Calculated properties

At the HSEsol level, Cu2SiS3 (Imm2) shows a unit-cell volume of 206.5 Å³ and a number of atoms in the cell of 12. According to DFT-PBE, manganese telluride (MnTe) (Fm-3m, no. 225) (remark: not the ground state) has a unit-cell volume of 199.6 Å³ and a number of atoms in the cell of 8. According to MACE-MPA-0 (machine-learned potential), rhombohedral GaLaO3 (R-3c) has a unit-cell volume (hexagonal axes, Z = 6) of 363.9 Å³. At the r2SCAN+U level, Sr$_4$HfV$_3$O$_{12}$ (Im-3m, no. 229) shows a unit-cell volume of 481.2 Å³ and a number of formula units Z of 2. At the DFT-PBEsol level, BaSrZr$_2$O$_6$ (Fm-3m, no. 225) shows a unit-cell volume of 577.2 Å³ and a number of atoms in the cell of 40. According to DFT (r2SCAN), BaSr$_4$O$_5$ (C2/m, no. 12) has a unit-cell volume (20 atoms) of 359.6 Å³. At the BLYP level, barium zinc pyrophosphate (BaZnP$_2$O$_7$) (P-1, no. 2) shows a unit-cell volume of 320.5 Å³ and a number of atoms in the cell of 22. At the PBE+D3(BJ) level, InB5P6 (Amm2) shows a unit-cell volume of 404.5 Å³, a number of formula units Z of 2 and a volume per atom of 16.85 Å³.